Calculated properties

Ga2ZrSe4 (R3m) by HSE06 hybrid DFT => unit cell volume (hexagonal axes, 21 atoms) 536.3 Å³, volume per atom 25.54 Å³
BaTa2O6 (P63/mcm) by r2SCAN meta-GGA => unit cell volume 281.3 Å³, number of formula units Z 2
Fe(OH)3 (iron trihydroxide) (R3c) by r2SCAN+U => unit cell volume (hexagonal axes, Z = 6) 331.0 Å³, volume per atom 7.880 Å³
Sr2Ni3Te2O12 (C2) by r2SCAN+U => unit cell volume (Z = 2) 511.5 Å³, volume per atom 13.46 Å³
Ho6RhSb2 (P-62m) by r2SCAN+rVV10 => unit cell volume 235.0 Å³, number of atoms in the cell 9, volume per atom 26.11 Å³
Ti6Sn2As (P-62m) by HSEsol => unit cell volume 155.1 Å³, number of atoms in the cell 9
SrCuNiZn2 (Cmcm) by r2SCAN meta-GGA => unit cell volume 360.5 Å³, number of formula units Z 4
La2Zn (Pnma) by r2SCAN meta-GGA => unit cell volume (Z = 4) 353.8 Å³
ZrSn2S5Se (P3m1) by DFT-LDA => unit cell volume (9 atoms) 198.7 Å³
BaMn3O4 (Cmmm) by PET-OMat-S (machine-learned potential) => unit cell volume (Z = 2) 276.0 Å³, volume per atom 17.25 Å³
BeB2N2 (R-3m) by r2SCAN meta-GGA => unit cell volume (hexagonal axes, 15 atoms) 91.65 Å³
Ga-III (I4/mmm) by r2SCAN+rVV10 => unit cell volume (2 atoms) 35.12 Å³